Formula  Symmetry  Method  Remark  Result
MgFeO2  C2/m  r2SCAN+rVV10  not the ground state  magnetic moment per formula unit 0.00 μB
NbTi3O8  Cmc2_1, #36  r2SCAN+U  -  magnetic moment 0.00 μB/formula unit
LiAlGe2N4  I-42m  r²SCAN  -  magnetic moment per formula unit 0.00 μB
NiBi2  C2/m  r2SCAN+rVV10  -  M_tot 0.00 μB per formula unit
PdCoGe  P4/nmm, #129  PBEsol  -  total spin moment per formula unit 0.42 μB
V2PdMgO6  P1, #1  r2SCAN+U  the magnetic order is undecided  total magnetic moment 0.00 μB per formula unit
BaSrTiVO6  Pmmm  PBE  doubtful: the smearing may have much effect on the result; another spin order may be lower  total magnetic moment 0.97 μB per formula unit
Zn3Pr2Ge6  Cmcm, #63  r2SCAN+rVV10  4f moments left out  total magnetic moment 0.00 μB per formula unit
TaYN  P4/nmm, #129  r²SCAN  -  net magnetic moment 0.00 μB/formula unit
IrBa2O4  I4_1/acd, #142  r²SCAN  -  net magnetic moment 0.95 μB per formula unit
GaZn10CuS12  P31m, #157  r2SCANh  -  total magnetic moment per formula unit 0.00 μB
strontium zirconium trioxide  Cmcm, #63  HSE06  -  total spin moment 0.00 μB per formula unit